Simulation summary

With DFT-r2SCAN, we obtain for tetragonal Dy5B2C5 (P4/ncc) a hull distance of 0.0 meV atom⁻¹, a DOS(EF) of 0.29 per eV per atom, a bare Sommerfeld coefficient of 8.2 mJ/(mol K²) and a density of 8.37 g/cc.
Calculations on monoclinic ZrPdTe3 (P21/m) with r²SCAN+rVV10 yield a hull distance of 87 meV atom⁻¹, an atomization energy per atom of 4.28 eV/atom, a DOS(EF) of 0.62 per eV per atom, a bare Sommerfeld coefficient of 7.25 mJ/(mol K²), a density of 7.03 g/cc and a heat of formation with spin-orbit effects included of -0.695 eV/atom.
Calculations on rhombohedral ordered SrS0.5Se0.5 (R-3m) with DFT-r2SCAN yield a lowest ω_opt(Γ) (< 0 if imaginary) of 102.3 1/cm, an average linear thermal expansion coefficient at 300 K of 13.36 10⁻⁶/K, a linear thermal expansivity normal to the c-axis at 300 K of 13.58 10⁻⁶/K, a linear thermal expansivity along c at 300 K of 12.92 10⁻⁶/K, a Grüneisen γ(300 K) of 1.426 and a CP(T = 300 K) of 48.72 J/(mol K).
Calculations on La3FeSn (Pm-3m) with DFT-r2SCAN yield a hull distance of 102 meV atom⁻¹, an atomization energy per atom of 4.29 eV/atom, a DOS(EF) of 0.45 per eV per atom, a bare Sommerfeld coefficient of 5.35 mJ/(mol K²), a density of 6.87 g/cc and a heat of formation with spin-orbit effects included of -0.342 eV/atom.
Calculations on rhombohedral KFeC6O3N3 (R-3) with r²SCAN+rVV10 yield a vibrational entropy S_vib at T = 50 K of 55 J/(mol K), a vibrational entropy S_vib at T = 100 K of 126 J/(mol K), a vibrational entropy S_vib at T = 200 K of 239 J/(mol K), a vibrational entropy S_vib at T = 298 K of 329 J/(mol K), a vibrational entropy S_vib at T = 600 K of 515 J/(mol K) and a vibrational entropy S_vib at T = 1000 K of 671 J/(mol K).
With DFT-r2SCAN, we obtain for orthorhombic ZnPtEr (Pnma) (remark: 4f levels left out) a hull distance of 0.0 meV atom⁻¹, a DOS(EF) of 0.43 per eV per atom, a bare Sommerfeld coefficient of 3.00 mJ/(mol K²), a density of 12.57 g/cc and a heat of formation with spin-orbit effects included of -1.073 eV/atom.
Calculations on Ni(VO)2(PO4)2 (P21/c) with r²SCAN+U yield a vibrational entropy S_vib at T = 50 K of 9 J/(mol K), a vibrational entropy S_vib at T = 100 K of 45 J/(mol K), a vibrational entropy S_vib at T = 200 K of 138 J/(mol K), a vibrational entropy S_vib at T = 298 K of 225 J/(mol K), a vibrational entropy S_vib at T = 600 K of 428 J/(mol K) and a vibrational entropy S_vib at T = 1000 K of 602 J/(mol K).
Calculations on trigonal In2Pd4Zr3 (P-3m1) with DFT-r2SCAN yield a hull distance of 68 meV atom⁻¹, an atomization energy per atom of 4.92 eV/atom, a DOS(EF) of 0.48 per eV per atom, a bare Sommerfeld coefficient of 10.26 mJ/(mol K²) and a density of 9.35 g/cc.
With DFT-r2SCAN, we obtain for orthorhombic PtRhMoW (Pmmm) a lowest ω_opt(Γ) (< 0 if imaginary) of 105.7 1/cm, an average linear thermal expansion coefficient at 300 K of 7.216 10⁻⁶/K, a Grüneisen γ(300 K) of 2.468, a CP(T = 300 K) of 98.32 J/(mol K) and a 298.15 K entropy of 138.32 J/(mol K).
With PBEsol+DMFT, we obtain for Ni2GeS4 (Fd-3m) (-1.5% biaxial strain in the (001) plane) a Sommerfeld coefficient γ of 25.620 mJ/(mol K²).
With DFT-r2SCAN, we obtain for tetragonal EuB2C2 (I4/mcm) a hull distance of 0.0 meV atom⁻¹, an atomization energy per atom of 6.42 eV/atom, a DOS(EF) of 0.21 per eV per atom, a bare Sommerfeld coefficient of 2.50 mJ/(mol K²) and a density of 5.90 g/cc.
With DFT-r2SCAN, we obtain for trigonal Nb2HfC3 (P-3m1) a vibrational entropy S_vib at T = 50 K of 4.8 J/(mol K), a vibrational entropy S_vib at T = 100 K of 25.8 J/(mol K), a vibrational entropy S_vib at T = 200 K of 70.8 J/(mol K), a vibrational entropy S_vib at T = 298 K of 110.4 J/(mol K), a vibrational entropy S_vib at T = 600 K of 198.6 J/(mol K) and a vibrational entropy S_vib at T = 1000 K of 271.2 J/(mol K).